Computed values

When LaMg6Ge2 (P4/mmm) is calculated with r2SCAN, the energy above the convex hull is 32 meV per atom, the cohesive energy of the solid is 2.78 eV atom⁻¹, the N(E_F) is 0.28 per eV per atom, the bare electronic specific heat coefficient γ is 6.03 mJ/(mol K²) and the density is 3.54 g/cm³. We ran r2SCAN on hexagonal Zr5Si3Sb (No. 193) and found that its energy above the convex hull is 214 meV per atom, its cohesive energy of the solid is 5.73 eV atom⁻¹, its N(E_F) is 0.34 per eV per atom, its bare electronic specific heat coefficient γ is 7.20 mJ/(mol K²), its density is 6.25 g/cm³ and its formation energy E_f calculated with spin–orbit coupling (SOC) is -0.726 eV atom⁻¹.